Computed values

crystal, symmetry, functional, net magnetization [μ_B/atom]
orthorhombic NaAg3O2, Ibam, DFT-HSE06, 0.00
cubic Sc3BTe, Pm-3m, r2SCAN+rVV10, 0.00
tetragonal Bi2O2ICl, P4mm, r2SCAN+rVV10, 0.00
Cs2ZnTi2O6, C2221, DFT-r2SCAN, 0.00
tetragonal Y2HfO4Cl2, I4/mmm, r2SCAN+D4, 0.00
hexagonal PdBi, P6_3/mmc, DFT-r2SCAN, 0.00
NaTaO3, R3c, DFT-r2SCAN, 0.00
trigonal lanthanum fluoride, P-3c1, r2SCAN+rVV10, 0.00
monoclinic LiCaC2N, Cm, DFT-PBEsol, 0.00
monoclinic Tl2RuF6, C2/m, DFT-r2SCAN, 0.00
trigonal Ra3Au, P-3m1, DFT-r2SCAN, 0.00
kesterite Cu2ZnSnSe4, I-4, DFT-r2SCAN, 0.00
triclinic Mg2NbN3, P-1, DFT-r2SCAN, 0.00
α-mercury sulfide, -, r2SCAN+rVV10, 0.00
PdPtI8, I41, r2SCAN+rVV10, 0.00
monoclinic Ge(SeO3)2, P2_1/c, DFT-r2SCAN, 0.00